First-principles data

formula  space group  functional  zz component of the As electric-field-gradient tensor in its principal axis system [×10²¹ V/m²]  EFG asymmetry parameter η at the As site  absolute value of eQV_zz/h at the arsenic nucleus [MHz]  highest ν_NQR(As) [MHz]
YbPd2As2  I4/mmm  r²SCAN  12.5  0.00  93.7  46.8